First-principles data

compound  space group  method  result
Zn2GePbP4  I-4, no. 82  PBEsol  volume of the conventional unit cell (Z = 2) 345.0 Å³; volume per atom 21.56 Å³
Ni4TiSi3  Cmm2, no. 35  PET-OMat-S (machine-learned potential)  volume of the conventional unit cell (Z = 2) 191.3 Å³
Pd3Co3Si2  Pmmm, no. 47  SevenNet-l3i5 (machine-learned potential)  volume of the conventional unit cell (8 atoms) 102.4 Å³
BaSrAuBi  F-43m, no. 216  PET-OMAD-S (machine-learned potential)  volume of the conventional unit cell (16 atoms) 519.9 Å³; volume per atom 32.50 Å³
Ca2UCdO6  Fm-3m, no. 225  HSE06  volume of the conventional unit cell 602.3 Å³; number of atoms in the cell 40
KCuSe  Cmcm, no. 63  r2SCAN+rVV10  volume of the conventional unit cell 320.0 Å³; number of atoms in the cell 12; volume per atom 26.67 Å³
HfPt5  Cmmm, no. 65  PBEsol  volume of the conventional unit cell (Z = 2) 187.2 Å³
TaNb9  P4/mmm  PBEsol  volume of the conventional unit cell 174.9 Å³; number of atoms in the cell 10
Hf2Ag  I4/mmm, no. 139  SevenNet-l3i5 (machine-learned potential)  volume of the conventional unit cell 124.8 Å³; number of atoms in the cell 6; volume per atom 20.80 Å³
MnRuP2  Pmc21  MACE-MPA-0 (machine-learned potential)  volume of the conventional unit cell (8 atoms) 98.97 Å³
AgV4Te8  F-43m, no. 216  r2SCAN+rVV10  volume of the conventional unit cell 1354 Å³; number of formula units Z 4; volume per atom 26.04 Å³
RbSrH2F  P4/mmm, no. 123  CAM-B3LYP  volume of the conventional unit cell (5 atoms) 109.7 Å³
Ge4SnSe5  R-3m  MACE-MPA-0 (machine-learned potential)  volume of the conventional unit cell (hexagonal axes) 707.5 Å³; number of formula units Z 3
Cr6AgSe8  R-3, no. 148  PBEsol  volume of the conventional unit cell (hexagonal axes, 45 atoms) 776.4 Å³
Ca2Pt3Si  R-3m, no. 166  HISS  volume of the conventional unit cell (hexagonal axes, Z = 3) 321.3 Å³
Sb2S2Se  R-3m, no. 166  optPBE-vdW  volume of the conventional unit cell (hexagonal axes, 15 atoms) 398.6 Å³
MoNi2Al  P63/mmc, no. 194  SevenNet-0 (machine-learned potential)  volume of the conventional unit cell 106.2 Å³; number of atoms in the cell 8
Ca4Ag3Ge  R-3m  PET-MAD-S 1.6 (machine-learned potential)  volume of the conventional unit cell (hexagonal axes, Z = 3) 589.0 Å³; volume per atom 24.54 Å³
CaRuO4  I41/a, no. 88  r2SCAN+rVV10  volume of the conventional unit cell (24 atoms) 304.0 Å³
La4Sb2AsSe  P2/m, no. 10  r2SCAN+rVV10  volume of the conventional unit cell 253.7 Å³; number of atoms in the cell 8
BaAu4As2  C2/m, no. 12  PET-OMat-S (machine-learned potential)  volume of the conventional unit cell (14 atoms) 353.5 Å³
LaZnAl3  I4mm  r2SCAN  volume of the conventional unit cell (10 atoms) 203.3 Å³
Sn3Ge5  P21/m, no. 11  r2SCAN  volume of the conventional unit cell (16 atoms) 436.6 Å³
Ni4S5F3  Imm2  PBE  volume of the conventional unit cell 413.1 Å³; number of formula units Z 2